First-principles data

compound & space group & functional & result \\
\hline
Tl2Cr2GeS6 & C2/m & DFT-r2SCAN & electron mass 15° off the [101] direction 1.5 mₑ; electron effective mass m$_{e}$* along the b direction 1.7 mₑ; conduction-band effective mass along the [10$\bar{1}$] axis 5.0 mₑ \\
PaLi$_{2}$Br$_{6}$ & #163 & r2SCAN+rVV10 & m$_{n}$* parallel to the (001) plane 15 mₑ \\
KAgScCl6 & C2 & r2SCAN+rVV10 & electron effective mass m$_{e}$* along the b direction 7.4 mₑ; electron effective mass along the a axis 18 mₑ \\
Ni$_{2}$SrF$_{8}$ & #5 & r2SCAN+U & electron effective mass in a direction tilted 7 degrees from the a axis 2.3 mₑ; m$_{e}$* at 7° from the ab-plane normal 7.3 mₑ; electron effective mass m$_{e}$* along the b direction 8.5 mₑ \\
brownmillerite In$_{2}$Sr$_{2}$O$_{5}$ & #46 & DFT-r2SCAN & m$_{e}$* along c 0.33 mₑ; electron effective mass along the a axis 0.33 mₑ; electron effective mass m$_{e}$* along the b direction 0.35 mₑ \\
AgSbSe2 & C2/c & r2SCAN+rVV10 & electron effective mass m$_{e}$* along the b direction 0.30 mₑ; m$_{e}$* at 8° from the ab-plane normal 0.49 mₑ; electron effective mass in a direction tilted 8 degrees from the a axis 2.1 mₑ \\
C$_{9}$H$_{14}$CuF$_{3}$O$_{3}$S & #2 & r2SCAN+rVV10 & m$_{e}$* at 15° from c 5.1 mₑ; electron mass 8° off the [110] direction 14 mₑ; m$_{e}$* (27° from a*) 29 mₑ \\
MnMgSe$_{2}$ & #160 & r2SCAN+rVV10 & m$_{n}$* parallel to the (001) plane 1.8 mₑ; m$_{e}$* along c 2.9 mₑ \\
NiCr2O6 & P-1 & r2SCAN+U & m$_{e}$* along c 3.6 mₑ \\
C$_{8}$H$_{18}$Cl$_{4}$Si$_{2}$ & #2 & r2SCAN+rVV10 & electron mass 4° off the [101] direction 0.65 mₑ; electron mass 24° off the [011] direction 3.8 mₑ; electron mass 26° off the [11$\bar{1}$] direction 7.1 mₑ \\
OsTlO$_{3}$ & #148 & r2SCAN+rVV10 & m$_{n}$* parallel to the (001) plane 6.6 mₑ; m$_{e}$* along c 4.5 mₑ \\
FeSc(AsO4)2 & I-4m2 & r2SCAN+U & m$_{n}$* parallel to the (001) plane 25 mₑ; m$_{e}$* along c 11 mₑ \\